We ran r2SCAN+rVV10 on SrCa8As6 in R-3 and found that its heat capacity C_v at 50 K is 123 J/(mol K), its heat capacity C_v at 100 K is 255 J/(mol K), its heat capacity C_v at 200 K is 336 J/(mol K), its heat capacity C_v at 298 K is 356 J/(mol K), its heat capacity C_v at 600 K is 369 J/(mol K) and its heat capacity C_v at 1000 K is 372 J/(mol K).

When La2Pd4ZnP3 in P-4m2 is calculated with r²SCAN, the distance to the convex hull is 91 meV per atom, the cohesive energy is 4.61 eV/atom, the N(E_F) is 0.46 per eV per atom, the unenhanced Sommerfeld coefficient γ is 10.8 mJ/(mol K²) and the ρ is 7.91 g/cc.

We ran PBEsol+DMFT on a (001) film of NiAu (thickness ~14 Å, Pd replacing the outermost Au atoms) and found that its electronic heat capacity coefficient is 35.42 mJ/(mol K²).

We ran r²SCAN on ZrTi2Ni2Pd2As4 in Pm and found that its distance to the convex hull is 37 meV per atom, its cohesive energy is 4.78 eV/atom, its N(E_F) is 0.20 per eV per atom, its unenhanced Sommerfeld coefficient γ is 5.2 mJ/(mol K²) and its ρ is 7.62 g/cc.

We ran r²SCAN on ZrCo2Zn in Fm-3m and found that its distance to the convex hull is 34 meV per atom, its cohesive energy is 4.38 eV/atom, its N(E_F) is 0.42 per eV per atom, its unenhanced Sommerfeld coefficient γ is 3.92 mJ/(mol K²) and its ρ is 8.19 g/cc.

When Hf3Zn2In in P4/mmm is calculated with r²SCAN, the distance to the convex hull is 53 meV per atom, the cohesive energy is 4.28 eV/atom, the N(E_F) is 0.75 per eV per atom, the unenhanced Sommerfeld coefficient γ is 10.62 mJ/(mol K²), the ρ is 11.43 g/cc and the E_form (SOC) is -0.208 eV/atom.

When TaCo4Al5 in P4/mmm is calculated with PBEsol+DMFT, the electronic heat capacity coefficient is 12.17 mJ/(mol K²).

When HfZrV2S8 in C2/m is calculated with PBEsol+DMFT, the electronic heat capacity coefficient is 46.03 mJ/(mol K²).

When CaPd10P3 in Fm-3m is calculated with r²SCAN, the distance to the convex hull is 19 meV per atom, the cohesive energy is 4.43 eV/atom, the N(E_F) is 0.22 per eV per atom, the unenhanced Sommerfeld coefficient γ is 7.4 mJ/(mol K²) and the ρ is 9.00 g/cc.

We ran r2SCAN, quasi-harmonic to first order, at constant pressure, with the electrons' part, if any on ScInF6 in R-3 and found that its heat capacity at constant pressure at 300 K (r2SCAN) is 171.2 J/(mol K).

We ran PBEsol+DMFT on Mn2NiAl2B2 in Cmmm and found that its electronic heat capacity coefficient is 12.166 mJ/(mol K²).

When Co3Pd (111) in Pm-3m (4.1 Å thick film) is calculated with PBEsol+DMFT, the electronic heat capacity coefficient is 149.04 mJ/(mol K²).